{"compound": "orthorhombic ScTlTe3 (scandium thallium telluride)", "space_group": "Cmc21, orthorhombic", "method": "rVV10", "density of states within about 0.2 eV of the Fermi level [states/eV per atom]": 0.240}
{"compound": "trigonal thallium(I) selenide", "space_group": "P-3m1, trigonal", "method": "WC", "density of states within about 0.2 eV of the Fermi level [states/eV per atom]": 0.068}
{"compound": "tetragonal PuGa intermetallic", "space_group": "I4/mmm, tetragonal", "system": "+2.25% strain applied along the [110] axis", "method": "rMS-RPBEl", "density of states within about 0.2 eV of the Fermi level [states/eV per atom]": 2.279, "spin polarisation near the Fermi level [%]": 78.25, "largest spin moment on one atom [μB]": 5.327}
{"compound": "orthorhombic NbNiSi3 (niobium nickel silicide)", "space_group": "Cmmm, orthorhombic", "system": "-1.6% strain applied along the [001] axis", "method": "r2SCAN+rVV10", "density of states within about 0.2 eV of the Fermi level [states/eV per atom]": 0.479, "energy relative to the unstrained cell [meV/atom]": 2.364, "uniaxial stress, positive in tension [GPa]": -3.276}
{"compound": "orthorhombic V5Ir intermetallic", "space_group": "Cmmm, orthorhombic", "system": "pressurized to 8 GPa", "method": "rSCAN", "density of states within about 0.2 eV of the Fermi level [states/eV per atom]": 0.712}
{"compound": "cubic NaWF6 (sodium tungsten fluoride)", "space_group": "Fm-3m, cubic", "method": "PBEsol", "remark": "doubtful: the average over energy may be far from the value at the Fermi level itself, and can even change the other way", "density of states within about 0.2 eV of the Fermi level [states/eV per atom]": 1.854}
{"compound": "monoclinic AgCuSn intermetallic", "space_group": "Cc, monoclinic", "system": "constrained to the AgCuAl lattice", "method": "PBEsol", "density of states within about 0.2 eV of the Fermi level [states/eV per atom]": 0.256, "Drude plasma energy (mean over directions) [eV]": 6.537, "resistivity times mean free path, ρλ (mean over directions) [10⁻¹⁶ Ω m²]": 11.71}
{"compound": "monoclinic Tl2RuCl2Br4", "space_group": "C2/m, monoclinic", "system": "(010) in-plane biaxial strain of -2.25%, no out-of-plane cell relaxation", "method": "r2SCAN", "density of states within about 0.2 eV of the Fermi level [states/eV per atom]": 0.203, "spin polarisation near the Fermi level [%]": -99.25, "largest spin moment on one atom [μB]": 1.483, "energy relative to the unstrained cell [meV/atom]": 4.852, "mean in-plane stress, positive in tension [GPa]": -1.094}
{"compound": "orthorhombic Mg8Au3Sn2 intermetallic", "space_group": "Cmmm, orthorhombic", "system": "(010) surface, 13.7-Å-thick slab", "method": "mBEEF", "density of states within about 0.2 eV of the Fermi level [states/eV per atom]": 0.485}
{"compound": "BaZn2Bi2", "space_group": "I4/mmm", "method": "r2SCAN", "density of states within about 0.2 eV of the Fermi level [states/eV per atom]": 0.238}
{"compound": "cubic ZrTl6 intermetallic", "space_group": "Fm-3m, cubic", "method": "PBEsol", "remark": "doubtful", "density of states within about 0.2 eV of the Fermi level [states/eV per atom]": 0.478}
{"compound": "tetragonal CoCuAl2 intermetallic", "space_group": "P4/mmm, tetragonal", "system": "constrained to the TiCuAl2 lattice", "method": "PBEsol", "density of states within about 0.2 eV of the Fermi level [states/eV per atom]": 0.650, "mean Fermi velocity [10⁵ m/s]": 4.360, "spin polarisation near the Fermi level [%]": -17.45, "largest spin moment on one atom [μB]": 0.402, "Drude plasma energy (mean over directions) [eV]": 5.456, "Drude plasma energy (in the basal plane) [eV]": 4.936}
{"compound": "trigonal YGa3Al2 intermetallic", "space_group": "P-3m1, trigonal", "system": "(10-10) surface, 3.9-Å-thick slab", "method": "HSE12", "remark": "doubtful", "density of states within about 0.2 eV of the Fermi level [states/eV per atom]": 0.295}
{"compound": "AlB2-type plutonium diboride", "system": "+1% strain applied along the [0001] axis", "method": "r2SCAN", "remark": "not the ground state", "density of states within about 0.2 eV of the Fermi level [states/eV per atom]": 1.004, "mean Fermi velocity [10⁵ m/s]": 2.405, "spin polarisation near the Fermi level [%]": 53.85, "largest spin moment on one atom [μB]": 4.170, "energy relative to the unstrained cell [meV/atom]": 1.005, "uniaxial stress, positive in tension [GPa]": 2.747}
{"compound": "rhombohedral Mg3La4Sn intermetallic", "space_group": "R-3m, rhombohedral", "method": "PBEsol", "density of states within about 0.2 eV of the Fermi level [states/eV per atom]": 0.983}
{"compound": "tetragonal Mg2MoPt3 intermetallic", "space_group": "P4/mmm, tetragonal", "method": "r2SCAN+SOC", "density of states within about 0.2 eV of the Fermi level [states/eV per atom]": 0.398}